DFT results

formula & space group & method & result \\
\hline
hcp Gd & P63/mmc & revPBE & unit cell volume (2 atoms) 69.78 Å³ \\
Pt3AuBi8 & R-3 & DFT-PBEsol & unit cell volume (hexagonal axes, 36 atoms) 931.9 Å³; volume per atom 25.89 Å³ \\